DFT results

OFR2 gives tetragonal copper silver chloride Cu₃AgCl₄ [I4̄2m, no. 121] a formation energy from the elements of -0.46 eV atom⁻¹.

DFT-r2SCAN gives triclinic strontium molybdenum nitride SrMoN₃ [P1, no. 1] a formation energy from the elements of -0.75 eV atom⁻¹.

r2SCAN+rVV10 gives orthorhombic yttrium iridium antimonide Y₁₀IrSb₅ [Pmc2₁, no. 26] a formation energy from the elements of -1.08 eV atom⁻¹.

MACE-MPA-0 (machine-learned potential) predicts that Fe3Ni4 [R3] has a formation energy from the elements of -0.01 eV atom⁻¹.